According to r2SCAN meta-GGA, Rh2 Sn3 (P63/mmc, hexagonal) has a volume of the unit cell of 204.1 Å³ and a number of atoms in the cell of 10.
At the r2SCAN meta-GGA level, Co2 Ni1 Pt5 (I4/mmm, tetragonal) shows a unit cell volume of 223.5 Å³ and a number of formula units Z of 2.
At the DFT (PBE) level, Cu4 Mn4 Nd3 (Cmcm, orthorhombic) shows a volume of the unit cell (44 atoms) of 841.7 Å³.
According to MACE-MPA-0 (machine-learned potential), W2Nb5 (R-3m) has a unit cell volume (hexagonal axes, 21 atoms) of 368.7 Å³.